Task: estimate the DFT-PBEsol result for Ta₄Pt (space group I4/m, No. 87) (remark: without LO-TO splitting).
Answer: highest-frequency Γ mode without LO–TO splitting 195 cm-1

Task: estimate the DFT-r2SCAN result for ordered CuBSe₁.₅S₀.₅ (space group C2, No. 5) (at 600 K).
Answer: median mean free path of heat-carrying phonons 55 nm, median speed of heat-carrying phonons 3.0 km s⁻¹ and κ-weighted median phonon relaxation time 16 ps

Task: estimate the DFT-r2SCAN result for Ba2Ca2Au4As3P (space group Cm) (at 1 GPa) (remark: without LO-TO splitting).
Answer: highest-frequency Γ mode without LO–TO splitting 268 cm-1

Task: estimate the PBEsol+D3(BJ) result for substitutional Be on the Al site (Be_Al) (site 1 of 3) in GaAl₅As₄Sb₂ (space group P2, No. 3) (1 in 10) (remark: doubtful: it includes the strain energy of another functional's geometry).
Answer: substitutional energy 0.99 eV

Task: estimate the r2SCAN + spin-orbit coupling result for BaP₁₀ (space group Cmc2₁, No. 36).
Answer: intrinsic electrical conductivity in the a direction divided by the relaxation time at 900 K 0.0014 ×10¹⁸ per Ω m s, intrinsic b-axis conductivity per unit relaxation time (σb/τ) at T = 900 K 0.0013 ×10¹⁸ per Ω m s and conductivity-to-relaxation-time ratio (undoped, c direction, 900 K) 0.0016 ×10¹⁸ per Ω m s

Q: What does r2SCAN+rVV10 give for Tb₇CoI₁₂ (space group R3̄, No. 148)?
A: The electron effective mass for density of states calculations is 5.0 m_e, the 300 K effective density of conduction-band states NC is 2.8e+20 cm⁻³, the E_CB2 − E_CB1 is 0.28 eV, the valence-band hole effective mass is 2.5 m_e, the DOS effective mass m*_DOS (holes) is 6.6 m_e and the NV (300 K) is 4.2e+20 cm⁻³.

Task: estimate the r2SCAN+rVV10 with HSE06 band edges result for Pd₁₆S₇(110) [I4̄3m]/RbTbSe₂(101̄4) [R3̄m] (remark: this method failed a lab check: a barrier's change between two metals on one substrate; 4f levels left out).
Answer: Schottky barrier to the conduction band 1.29 eV and Schottky barrier to the valence band 1.25 eV

Q: What does r2SCAN+rVV10 give for GeTe(112̄0) [R3m]/Sm₂O₂S(0001) [P3̄m1]?
A: The separation work is 0.52 J/m², the shortest nearest-neighbor distance across the interface is 1.97 Å and the interfacial dipole energy is 1.01 eV.

Task: estimate the the RPA on a reaction (on r2SCAN's orbitals) result for TlTeSe₂ (space group P1̄, No. 2).
Answer: RPA reaction energy for release of solid Se -0.42 eV per Se atom

Task: estimate the DFT-PBEsol result for Nb₂AlN (space group R3̄m, No. 166).
Answer: elastic stiffness constant C13 164.9 GPa, elastic stiffness constant C33 326.0 GPa, elastic stiffness constant C44 14.24 GPa, ħω_p (directional average) 3.413 eV, in-plane Drude plasma frequency 3.899 eV and c-axis Drude plasma frequency 2.131 eV

Q: What does HSE06 + spin-orbit coupling give for hole transport in TlAgS (space group Pnma, No. 62)?
A: The thermoelectric power at 900 K and a carrier density of 1e+18 cm⁻³ is 593 μV/K, the thermoelectric power at 900 K and a carrier density of 1e+19 cm⁻³ is 454 μV/K, the thermoelectric power at 900 K and a carrier density of 1e+20 cm⁻³ is 264 μV/K and the thermoelectric power at 900 K and a carrier density of 1e+21 cm⁻³ is 121 μV/K.

Task: estimate the CCSD(T) embedded in RPA+ result for diffusion of interstitial Be in zinc-blende AlAs (charge state +2).
Answer: E_mig for diffusion in three dimensions 1.04 eV

Task: estimate the r2SCAN+rVV10 result for LiAg₃Br₄ (space group I4̄2m, No. 121).
Answer: volume per atom 28.2 Å³ per atom

Task: estimate the r2SCAN+U result for FeRhO₄ (space group P2₁/c, No. 14).
Answer: average net Bader charge per Fe atom 1.99 e, average net Bader charge per Rh atom 1.81 e and average net Bader charge per O atom -0.95 e

Q: What does DFT-r2SCAN give for Sc₂Mg₂Rh (space group I4/mmm, No. 139)?
A: The volume per atom is 20.6 Å³ per atom.

Q: What does r2SCANh give for the neutral S vacancy (V_S) (site 4 of 5) in MgZn₅S₅Se (space group R3m, No. 160) (36-atom cell)?
A: The calculated widest DOS gap near the Fermi level EF is 2.628 eV and the calculated energy separation between the highest filled and lowest empty states is 2.628 eV.